[r2SCAN, with independent particles] intermetallic GdCdGa in P-62m: film extinction coefficient at 248 nm = 2.28, refractive index n of the film at 248 nm = 1.48
[r2SCAN, with independent particles] intermetallic Ca3Bi4 in Cmcm: film extinction coefficient at 248 nm = 2.24, refractive index n of the film at 248 nm = 1.51